DFT results

r²SCAN+rVV10 run on amorphous Ge15Se50Te35 (remark: a learned potential made the glass; its conductivities tend to be high) finished: Cahill–Pohl κ_min at 300 K = 0.23 W/(m K), Cahill–Pohl κ_min in the high-temperature limit = 0.23 W/(m K), longitudinal elastic wave speed = 2.06 km s⁻¹, transverse sound velocity = 1.10 km s⁻¹
r²SCAN+rVV10 run on an amorphous solid of 27.4% PbO, 3.9% Bi2O3, 68.7% SiO2 by moles (remark: a learned potential made the glass) finished: Cahill–Pohl κ_min at 300 K = 0.65 W/(m K), Cahill–Pohl κ_min in the high-temperature limit = 0.68 W/(m K), longitudinal elastic wave speed = 3.53 km s⁻¹, transverse sound velocity = 2.06 km s⁻¹
r²SCAN+rVV10 run on amorphous Ta2O5-ZrO2 (46.2 mol% ZrO2, balance Ta2O5) (remark: a learned potential made the glass) finished: Cahill–Pohl κ_min at 300 K = 0.84 W/(m K), Cahill–Pohl κ_min in the high-temperature limit = 0.92 W/(m K), longitudinal elastic wave speed = 4.41 km s⁻¹, transverse sound velocity = 2.43 km s⁻¹
r²SCAN+rVV10 run on amorphous Si45H39C16 at 2.186 g/cm³ (remark: a learned potential made the glass; the alloy has partly unmixed) finished: Cahill–Pohl κ_min at 300 K = 1.3 W/(m K), Cahill–Pohl κ_min in the high-temperature limit = 1.7 W/(m K), longitudinal elastic wave speed = 7.38 km s⁻¹, transverse sound velocity = 3.97 km s⁻¹
r²SCAN+rVV10 run on amorphous P10Se26Te64 (remark: a learned potential made the glass; its conductivities tend to be high) finished: Cahill–Pohl κ_min at 300 K = 0.23 W/(m K), Cahill–Pohl κ_min in the high-temperature limit = 0.23 W/(m K), longitudinal elastic wave speed = 2.15 km s⁻¹, transverse sound velocity = 1.14 km s⁻¹
r²SCAN+rVV10 run on amorphous Si0.47C0.53 (ρ = 2.746 g/cm³) (remark: a learned potential made the glass) finished: Cahill–Pohl κ_min at 300 K = 1.6 W/(m K), Cahill–Pohl κ_min in the high-temperature limit = 2.5 W/(m K), longitudinal elastic wave speed = 10.3 km s⁻¹, transverse sound velocity = 6.62 km s⁻¹